First-principles data

At the DFT-r2SCAN level, Ti2NiIr9 (P4/mmm) shows a mean imaginary part of the interband dielectric function from 800 to 2500 nm of 68.